First-principles data

According to r²SCAN, BaHfSi3O9 (P-6c2, #188) has a hole polaron level depth (ε_pol − E_VBM) of 2.19 eV and a self-trapped hole (STH) binding energy of 0.791 eV.
At the r²SCAN level, Ba3La4O9 (R3, #146) shows a hole polaron level depth (ε_pol − E_VBM) of 1.70 eV and a depth of the self-trapped hole level on O of 1.70 eV.